DFT results

crystal  symmetry  system  theory  remark  result  expt.
hexagonal lanthanum sesquioxide  -  -1.2% isotropic strain within the (0001) plane  DFT-PBEsol  -  lowest optical phonon at the zone centre (negative if imaginary) 103.9 cm⁻¹; mean lattice thermal conductivity at 300 K 4.628 W/(m K); lattice thermal conductivity across the c axis at 300 K 4.729 W/(m K); lattice thermal conductivity along the c axis at 300 K 4.425 W/(m K); mean lattice thermal conductivity at 300 K with a single isotope of each element 4.629 W/(m K)  -
Ir-Ni-Cu-Al compound IrNiCuAl3  P4mm, #99  -  SevenNet-0 (machine-learned potential)  doubtful: it relaxed to a cell whose proportions differ from the given one's by over 8%  lowest optical phonon at the zone centre (negative if imaginary) 61.99 cm⁻¹  -
TiNb2CN2  P-6m2  -  DFT (r2SCAN)  -  lowest optical phonon at the zone centre (negative if imaginary) 135.0 cm⁻¹  -
Ti2InGe (titanium indium germanide)  P6_3/mmc, #194  -  MACE-MPA-0 (machine-learned potential)  -  lowest optical phonon at the zone centre (negative if imaginary) 62.54 cm⁻¹  -
SnSrTi2O6 (tin strontium titanium oxide)  Amm2, #38  -  DFT-PBEsol  -  lowest optical phonon at the zone centre (negative if imaginary) -52.68 cm⁻¹  -
WMoBSi  P3m1  -  DFT-PBEsol  -  lowest optical phonon at the zone centre (negative if imaginary) 171.3 cm⁻¹  -
Mg-Pb compound MgPb  Pmma, #51  -1.5% isotropic strain within the (001) plane  EAM (force field)  doubtful: it relaxed to a cell whose proportions differ from the given one's by over 8%  lowest optical phonon at the zone centre (negative if imaginary) 37.97 cm⁻¹  -
3C-carborundum  -  +1% isotropic strain within the (001) plane  DFT-PBEsol  -  lowest optical phonon at the zone centre (negative if imaginary) 774.5 cm⁻¹  -
hexagonal diamond elemental silicon  P6_3/mmc, #194  -  DFT-PBEsol  -  lowest optical phonon at the zone centre (negative if imaginary) 94.33 cm⁻¹; mean lattice thermal conductivity at 300 K 96.44 W/(m K); lattice thermal conductivity across the c axis at 300 K 102.1 W/(m K); lattice thermal conductivity along the c axis at 300 K 85.15 W/(m K); mean lattice thermal conductivity at 300 K with a single isotope of each element 101.0 W/(m K)  Si (Fd-3m): thermal conductivity 1.45 W/(cm K) (n-type); Si (diamond, Fd-3m): thermal conductivity 1.5 W/(cm K)
delafossite LaCuO2  R-3m  at 16 GPa  DFT-PBEsol  -  lowest optical phonon at the zone centre (negative if imaginary) 106.7 cm⁻¹  -
NbTiCN  P3m1, #156  -  DFT (r2SCAN)  -  lowest optical phonon at the zone centre (negative if imaginary) 165.1 cm⁻¹; resistivity from phonons at 300 K (in the basal plane) 73.48 μΩ cm; resistivity from phonons at 300 K (along c) 155.9 μΩ cm; electron-phonon coupling constant λ 0.954; electrons' mean free path at 300 K 1.507 nm  -
Ru-Cu compound RuCu2  Fm-3m, #225  -  DFT-PBE  -  lowest optical phonon at the zone centre (negative if imaginary) 163.8 cm⁻¹  -
Pb2HfTiO6  Amm2  -  MACE-MPA-0 (machine-learned potential)  -  lowest optical phonon at the zone centre (negative if imaginary) 18.17 cm⁻¹  -
lithium hexafluoroarsenate(V)  R-3, #148  -  DFT-PBEsol  -  lowest optical phonon at the zone centre (negative if imaginary) 90.14 cm⁻¹  -
La-In compound LaIn3  Pm-3m, #221  -  DFT-PBE  -  lowest optical phonon at the zone centre (negative if imaginary) 68.55 cm⁻¹  -
ordered AlAs0.5Sb0.5  P-4m2, #115  -  DFT (r2SCAN)  -  lowest optical phonon at the zone centre (negative if imaginary) 85.28 cm⁻¹  -
HfNiGe5 (hafnium nickel germanide)  P4/mmm, #123  -  MACE-MPA-0 (machine-learned potential)  -  lowest optical phonon at the zone centre (negative if imaginary) -71.93 cm⁻¹  -
ZrSiC2  P3m1, #156  -  PET-OMAD-S (machine-learned potential)  -  lowest optical phonon at the zone centre (negative if imaginary) 152.9 cm⁻¹  -
NaLi2Sb (sodium lithium antimonide)  Fm-3m, #225  at a pressure of 5 GPa  DFT-PBEsol  -  lowest optical phonon at the zone centre (negative if imaginary) 175.8 cm⁻¹; mean lattice thermal conductivity at 300 K 7.029 W/(m K); mean lattice thermal conductivity at 300 K with a single isotope of each element 7.363 W/(m K)  -
zinc-blende AlAs  F-43m  +1.6% uniaxial strain along [001], other dimensions held  GFN1-xTB (tight binding)  -  lowest optical phonon at the zone centre (negative if imaginary) 327.6 cm⁻¹  -
TaHfC2  P-3m1  -  DFT-PBE  -  lowest optical phonon at the zone centre (negative if imaginary) 40.38 cm⁻¹  -
TaTiMoP3  P3m1  -  DFT (r2SCAN)  -  lowest optical phonon at the zone centre (negative if imaginary) 137.5 cm⁻¹  -
molybdenum monophosphide  I4_1md, #109  keeping the TaP lattice  PET-OMAD-S (machine-learned potential)  -  lowest optical phonon at the zone centre (negative if imaginary) 127.0 cm⁻¹  -
HfSSe  -  sheet, +0.8% biaxial strain in its plane  DFT-PBE  -  lowest optical phonon at the zone centre (negative if imaginary) 106.4 cm⁻¹  -
NbTiN2 (niobium titanium nitride)  P-6m2, #187  -  DFT-PBEsol  -  lowest optical phonon at the zone centre (negative if imaginary) 201.4 cm⁻¹; resistivity from phonons at 300 K (in the basal plane) 31.63 μΩ cm; resistivity from phonons at 300 K (along c) 14.29 μΩ cm; electron-phonon coupling constant λ 0.426; electrons' mean free path at 300 K 5.516 nm  -
AlB2N2P  I-4m2, #119  -  DFT-PBEsol  -  lowest optical phonon at the zone centre (negative if imaginary) 276.9 cm⁻¹  -
MoGeSi  P4/nmm, #129  -  DFT-PBEsol  -  lowest optical phonon at the zone centre (negative if imaginary) 155.0 cm⁻¹  -
Ni-Cu-Al compound NiCuAl  Imm2, #44  -  DFT (LDA)  -  lowest optical phonon at the zone centre (negative if imaginary) 186.1 cm⁻¹  -
delta-tungsten monocarbide  -  +1% isotropic strain within the (0001) plane  SevenNet-0 (machine-learned potential)  -  lowest optical phonon at the zone centre (negative if imaginary) 393.6 cm⁻¹  -
YAlN2  P3m1  at 1.5 GPa  DFT-PBEsol  -  lowest optical phonon at the zone centre (negative if imaginary) 169.1 cm⁻¹; mean lattice thermal conductivity at 300 K 24.19 W/(m K); lattice thermal conductivity across the c axis at 300 K 26.06 W/(m K); lattice thermal conductivity along the c axis at 300 K 20.46 W/(m K); mean lattice thermal conductivity at 300 K with a single isotope of each element 24.20 W/(m K)  -
Ag-Al compound AgAl6  R-3, #148  -  DFT-PBEsol  -  lowest optical phonon at the zone centre (negative if imaginary) 100.2 cm⁻¹; resistivity from phonons at 300 K (in the basal plane) 6.617 μΩ cm; resistivity from phonons at 300 K (along c) 6.546 μΩ cm; electron-phonon coupling constant λ 0.476; electrons' mean free path at 300 K 12.84 nm  -
ordered W0.5Mo0.5STe  P-6m2, #187  uniaxial [1-100] strain of -3%  rVV10  -  lowest optical phonon at the zone centre (negative if imaginary) 22.92 cm⁻¹  -